trigonal In₃NSb₂ (P3m1) | DFT (r2SCAN) | unit cell volume (Z = 1) 168.5 Å³
hcp Pt | PET-MAD-S 1.6 (machine-learned potential) | unit cell volume 31.06 Å³ | number of atoms in the cell 2
hexagonal Ca₂Ge (P6₃/mmc) | DFT (PBEsol) | unit cell volume 154.5 Å³ | number of formula units Z 2
orthorhombic PdNi₃B₂ (Fmm2) | DFT (r2SCAN) | unit cell volume (24 atoms) 225.1 Å³
CaZn(CO3)2 (R-3) | DFT (PBE) | unit cell volume (hexagonal axes) 334.2 Å³ | number of atoms in the cell 30
Ir3Ge7-type Mo₃Sb₇ | DFT (r2SCAN) | unit cell volume (Z = 4) 890.4 Å³ | volume per atom 22.26 Å³
rhombohedral Sr₃Ag₂ (R-3) | DFT (r2SCAN) | unit cell volume (hexagonal axes, Z = 9) 1611 Å³ | volume per atom 35.80 Å³
triclinic InSe₃ (P1) | rVV10 | unit cell volume 238.7 Å³ | number of formula units Z 2 | volume per atom 29.83 Å³
orthorhombic PtSi (Pnma) | RPBE | unit cell volume 124.6 Å³ | number of atoms in the cell 8
orthorhombic BaCaSn₂ (Cmcm) | DFT (r2SCAN) | unit cell volume 548.3 Å³ | number of formula units Z 4
triclinic SnGe₃S₈ (P1) | DFT (r2SCAN) | unit cell volume 315.3 Å³ | number of formula units Z 1 | volume per atom 26.27 Å³
tetragonal TiVZn₄ (P4/mmm) | r²SCAN+SOC | unit cell volume (6 atoms) 84.30 Å³ | volume per atom 14.05 Å³
orthorhombic Cu₂ZnSiSe₂Te₂ (Fmm2) | DFT (r2SCAN) | unit cell volume (32 atoms) 761.8 Å³
triclinic H₃BOF₄ (P-1) | rVV10 (remark: doubtful: two programs disagree under rVV10) | unit cell volume (18 atoms) 163.8 Å³
monoclinic CaMg₅Se₆ (C2/m) | hybrid DFT (HSE06) | unit cell volume 513.0 Å³ | number of formula units Z 2
hexagonal AgCuSn₂ (P-6m2) | PET-OMat-S (machine-learned potential) | unit cell volume 174.0 Å³ | number of atoms in the cell 8
monoclinic Pt₂AgNiSi₄ (Pm) | DFT (PBEsol) | unit cell volume 116.2 Å³ | number of atoms in the cell 8
orthorhombic InGaAl₂N₄ (Pmm2) | DFT (PBEsol) | unit cell volume 94.42 Å³ | number of atoms in the cell 8
CaGeN2 (R-3m) | PET-OMat-S (machine-learned potential) | unit cell volume (hexagonal axes) 217.2 Å³ | number of atoms in the cell 12 | volume per atom 18.10 Å³
CrSnO4 (I41md) | r²SCAN+U | unit cell volume 259.4 Å³ | number of formula units Z 4
orthorhombic CdHg₃SSe₃ (Amm2) | hybrid DFT (HSE06) | unit cell volume 455.6 Å³ | number of atoms in the cell 16
orthorhombic Ni₂AgSn (Ama2) | DFT (r2SCAN) | unit cell volume (16 atoms) 232.4 Å³
tetragonal ordered Sr₀.₅Ca₀.₅O (P4/mmm) | DFT (r2SCAN) | unit cell volume 62.32 Å³ | number of atoms in the cell 4 | volume per atom 15.58 Å³
orthorhombic CoNiAl₂ (Cmcm) | EAM (force field) | unit cell volume (Z = 4) 211.1 Å³